r2SCAN+rVV10 predicts that rhombohedral Y<sub>2</sub>MnCo (R3m) has a highest spin moment in any atom-centred sphere of 2.65 μB.
HSE06 predicts that Si on In's site next to Sn on In's site in zinc-blende InP (F-43m) has an E<sub>bind</sub> (positive means attraction) for Fermi energy at the valence band edge of -0.31 eV, an E<sub>bind</sub> (positive means attraction) for Fermi energy at mid-gap of -0.31 eV, an E<sub>bind</sub> (positive means attraction) for Fermi energy at the conduction band edge of -0.31 eV and an E<sub>bind</sub> (positive means attraction) for neutral defects of -0.31 eV.